DFT results

r2SCAN and r2SCAN+rVV10 run on ZnAl2TeSe3 (P1, No. 1) finished: highest infrared-active longitudinal optical mode frequency = 388 cm^-1
r2SCAN and r2SCAN+rVV10 run on HgAs2 (P-3m1) finished: highest infrared-active longitudinal optical mode frequency = 44 cm^-1
r2SCAN and HSE06 run on Li6Zr6HCl18 (P1, No. 1) finished: highest infrared-active longitudinal optical mode frequency = 814 cm^-1
r²SCAN run on MgBeSn2P4 (I-4) finished: highest infrared-active longitudinal optical mode frequency = 532 cm^-1
PBEsol+U run on Ni3V2O8 (Cmce, No. 64) finished: highest infrared-active longitudinal optical mode frequency = 922 cm^-1
r2SCAN and r2SCAN+rVV10 run on Mg2SnSiAs4 (I-4) finished: highest infrared-active longitudinal optical mode frequency = 397 cm^-1
r2SCAN and r2SCAN+rVV10 run on BOF (Cm, No. 8) finished: highest infrared-active longitudinal optical mode frequency = 1562 cm^-1
r²SCAN run on Sr3Te4O11 (P-1, No. 2) finished: highest infrared-active longitudinal optical mode frequency = 794 cm^-1